Computed values

crystal  symmetry  functional  remark  result
KZn2(BO3)Cl2  R32  r2SCAN  -  calculated least direct gap 4.76 eV
ZrBaSi2O7  #14  r2SCAN  -  calculated least direct gap 5.47 eV
quartz-type gallium arsenate  -  GW (G0W0 from r2SCAN)  -  calculated least direct gap 6.75 eV; quasiparticle weight at valence top 0.78; quasiparticle weight at conduction bottom 0.84; calculated band gap with spin-orbit coupling 6.64 eV; calculated least direct gap with spin-orbit coupling 6.75 eV
NpCaCl6  #148  HSE06  -  calculated least direct gap 3.56 eV
PbGaTaO5  C2/c  r2SCAN  -  calculated least direct gap 3.28 eV; calculated band gap with spin-orbit coupling 2.99 eV
C14H16MnN2O6  #14  HSE06  -  calculated least direct gap 3.29 eV
BiInTeS2  P21/m  HSE06  -  calculated least direct gap 1.88 eV; calculated band gap with spin-orbit coupling 1.46 eV; calculated least direct gap with spin-orbit coupling 1.55 eV
C7H3N2NaO6  P3121  HSE06  -  calculated least direct gap 3.60 eV; calculated band gap with spin-orbit coupling 3.57 eV
Ca2SeS  #156  HSE06  -  calculated least direct gap 3.58 eV; calculated band gap with spin-orbit coupling 2.51 eV
TiK2I4Cl2  #12  HSE06  -  calculated least direct gap 1.75 eV; calculated band gap with spin-orbit coupling 1.67 eV; calculated least direct gap with spin-orbit coupling 1.70 eV
AmFe2Ra3O9  #164  HSE06  -  calculated least direct gap 1.88 eV
PuLi2Rb3F9  #164  r2SCAN  -  calculated least direct gap 1.46 eV; calculated band gap with spin-orbit coupling 1.49 eV
Ag2NOF7  #1  HSE06  -  calculated least direct gap 3.43 eV
C22H10O4  #2  r2SCAN+rVV10  -  calculated least direct gap 1.90 eV
BiCd4O10B3  #8  GW (G0W0 from r2SCAN)  -  calculated least direct gap 4.71 eV; quasiparticle weight at valence top 0.78; quasiparticle weight at conduction bottom 0.83; calculated band gap with spin-orbit coupling 3.88 eV; calculated least direct gap with spin-orbit coupling 4.42 eV
Na2Se2O7  #2  HSE06  -  calculated least direct gap 5.30 eV; calculated band gap with spin-orbit coupling 5.18 eV
W2SmTlO8  #15  HSE06  4f levels left out  calculated least direct gap 4.71 eV; calculated band gap with spin-orbit coupling 4.54 eV
PtP2S6  #146  r2SCAN+rVV10  -  calculated least direct gap 1.54 eV; calculated band gap with spin-orbit coupling 1.42 eV
BiPS4 (bismuth thiophosphate)  #73  HSE06+D3  -  calculated least direct gap 2.28 eV
PuCuSrSe3  #63  r2SCAN+rVV10  -  calculated least direct gap 0.66 eV
RbYTe2O6  #62  HSE06  -  calculated least direct gap 4.29 eV; calculated band gap with spin-orbit coupling 4.28 eV; calculated least direct gap with spin-orbit coupling 4.28 eV
MnRb2Cl2F4  #139  HSE06  -  calculated least direct gap 3.35 eV
AmK2Cl8  #12  HSE06  -  calculated least direct gap 1.84 eV
RbAsO2  Pbcm  HSE06  -  calculated least direct gap 5.18 eV; calculated band gap with spin-orbit coupling 5.18 eV
NbMnF6  #225  r2SCAN+U  -  calculated least direct gap 0.69 eV
MgBe2As2  P-3m1  HSE06  -  calculated least direct gap 3.15 eV
Li2Al2CrSbO8  Cm  HSE06  -  calculated least direct gap 4.52 eV; calculated band gap with spin-orbit coupling 4.31 eV
Cd2Al2S5  R3m  HSE06  -  calculated least direct gap 2.36 eV